Simulation summary

Crystal & Symmetry & System & Theory & Frequency of the lowest Γ-point optical mode (negative values denote imaginary frequencies) [cm⁻¹] \\
\hline
B20 PtAl & P213 & +3.6% uniaxial strain along [111], other dimensions held & hybrid DFT (HSE06) & 83.27 \\